Computed values

| Compound | Space group | Functional | Remark | Result | measured |
|---|---|---|---|---|---|
| Hf2TiSn2C2 | R-3m | r2SCAN meta-GGA | - | volumetric mass density 9.68 g/cm³; cohesive energy per atom 6.26 eV per atom; DOS at EF 0.29 per eV per atom | - |
| Mn4AsPo2 | I4/mmm | r2SCAN meta-GGA | - | volumetric mass density 6.59 g/cm³; cohesive energy per atom 3.19 eV per atom; DOS at EF 0.373 per eV per atom | - |
| amorphous SiO2–Al2O3 (68.4 mol% SiO2, 31.6 mol% Al2O3) | - | r2SCAN+rVV10 | a learned potential made the glass | gravimetric density 2.583 g/cm³; elastic modulus 82.257 GPa; average number of nearest neighbors per cation 4.191; bond length (mean) 1.711 Å; energy of formation ΔEf -3.036 eV per atom | - |
| rubidium niobate | Fd-3m | r2SCAN meta-GGA | - | volumetric mass density 4.90 g/cm³; cohesive energy per atom 5.83 eV per atom | - |
| amorphous Al2O3–SiO2–La2O3–BaO (44.6 mol% Al2O3, 32.3 mol% SiO2, 9.2 mol% La2O3, 13.8 mol% BaO) | - | r2SCAN+rVV10 | a learned potential made the glass | gravimetric density 3.689 g/cm³; elastic modulus 96.000 GPa; average number of nearest neighbors per cation 4.987; bond length (mean) 2.051 Å; energy of formation ΔEf -3.267 eV per atom | - |
| tuite (tricalcium phosphate) | - | r2SCAN meta-GGA | - | volumetric mass density 3.48 g/cm³; energy relative to the most stable decomposition products 15 meV per atom; cohesive energy per atom 5.87 eV per atom | density = 3.452 g/cm³ (γ (tuite structure), synthetic, X-ray density, powder X-ray diffraction); Ca3(PO4)2 (phase not stated): cohesive energy = 7278 kJ/mol, or 5.8024 eV per atom (298 K, standard enthalpy of atomisation) |
| Sc3CoGa2Al9 | P4/mmm | r2SCAN meta-GGA | - | volumetric mass density 3.88 g/cm³; energy relative to the most stable decomposition products -1 meV per atom; cohesive energy per atom 4.15 eV per atom; DOS at EF 0.30 per eV per atom | - |
| amorphous Co86Hf14 | - | r2SCAN meta-GGA | a learned potential made the glass | specific mass 10.3 g/cm³ | - |